Calculated properties

r²SCAN shifted to the HSE06 gap gives monoclinic CoBaS2 in P21/m, #11 a refractive index at 589 nm (nearly perpendicular to the ab plane) of 2.67, a refractive index at 589 nm (at 8° from a) of 3.04 and a refractive index at 589 nm (at 9° from b) of 3.66.
r²SCAN shifted to the HSE06 gap predicts that BaMnGe2S6 in C2/c has a refractive index at 589 nm (along c) of 2.48, a refractive index at 589 nm (along b) of 2.60 and a refractive index at 589 nm (perpendicular to the bc plane) of 2.60.
r²SCAN+U shifted to the HSE06 gap gives monoclinic Co2PO4Cl in C2/c, #15 a refractive index at 589 nm (at 9° from b) of 1.79, a refractive index at 589 nm (at 17° from c) of 1.80 and a refractive index at 589 nm (at 28° from a) of 1.84.
r²SCAN shifted to the HSE06 gap gives Ca2MgRhO6 in C2/m a refractive index at 589 nm (nearly perpendicular to the ac plane) of 2.93, a refractive index at 589 nm (at 58° from c) of 3.06 and a refractive index at 589 nm (at 24° from a) of 3.17.
r²SCAN shifted to the HSE06 gap gives AgCuSe in Cmcm a refractive index at 589 nm (along a) of 3.62, a refractive index at 589 nm (along b) of 3.23 and a refractive index at 589 nm (along c) of 3.19.
r²SCAN shifted to the HSE06 gap predicts that triclinic OsLi7O6 in P1, #1 has a refractive index at 589 nm (at 18° from b) of 1.98, a refractive index at 589 nm (at 17° from c) of 2.01 and a refractive index at 589 nm (at 46° from a) of 2.06.
r²SCAN shifted to the HSE06 gap predicts that monoclinic RuK3Rb2O6 in C2/m, #12 has a refractive index at 589 nm (along b) of 1.48, a refractive index at 589 nm (at 13° from a) of 2.11 and a refractive index at 589 nm (at 34° from c) of 2.42.
r²SCAN+U shifted to the HSE06 gap predicts that monoclinic VZr2NaF11 in C2/m, #12 has a refractive index at 589 nm (along c) of 1.50, a refractive index at 589 nm (along b) of 1.54 and a refractive index at 589 nm (perpendicular to the bc plane) of 1.60.
r²SCAN+rVV10 shifted to the HSE06 gap gives rhombohedral C16H24CoKO10 in R3, #146 a refractive index at 589 nm (across c) of 1.66 and a refractive index at 589 nm (along c) of 1.64.
r²SCAN+rVV10 shifted to the HSE06 gap gives orthorhombic C12H12GdNaO12 in C2221, #20 a refractive index at 589 nm (along a) of 1.73, a refractive index at 589 nm (along b) of 1.83 and a refractive index at 589 nm (along c) of 1.59.
r²SCAN shifted to the HSE06 gap gives orthorhombic MgKCsH4 in Cmcm, #63 a refractive index at 589 nm (along a) of 1.80, a refractive index at 589 nm (along b) of 1.81 and a refractive index at 589 nm (along c) of 1.81.
r²SCAN+rVV10 shifted to the HSE06 gap gives AgBiSnS4 in Imma a refractive index at 589 nm (along a) of 3.25, a refractive index at 589 nm (along b) of 3.34 and a refractive index at 589 nm (along c) of 3.39.
r²SCAN shifted to the HSE06 gap predicts that monoclinic PuSr2K2O6 in C2/m, #12 has a refractive index at 589 nm (nearly perpendicular to the ab plane) of 1.78, a refractive index at 589 nm (at 7° from a) of 1.85 and a refractive index at 589 nm (along b) of 1.91.
r²SCAN shifted to the HSE06 gap gives monoclinic Ni2BaS4 in P21/m, #11 a refractive index at 589 nm (perpendicular to the ab plane) of 3.11, a refractive index at 589 nm (along b) of 3.32 and a refractive index at 589 nm (along a) of 3.91.
r²SCAN shifted to the HSE06 gap+SOC gives tetragonal PaAcSi2O8 in I-4m2, #119 a refractive index at 589 nm (across c) of 1.91 and a refractive index at 589 nm (along c) of 2.00.
r²SCAN+rVV10 shifted to the HSE06 gap gives trigonal Nb3SeI3Br4 in P3m1, #156 a refractive index at 589 nm (across c) of 3.16 and a refractive index at 589 nm (along c) of 3.34.